r2SCAN+rVV10 predicts that Li2AgAsSe4 (space group I-4) has an electron mass (in the ab plane) of 0.84 m_e and an electron mass (along c) of 4.0 m_e.

r2SCAN+rVV10 gives Np3PuRb4Se8 (space group R-3m, no. 166) an electron mass (in the ab plane) of 5.0 m_e.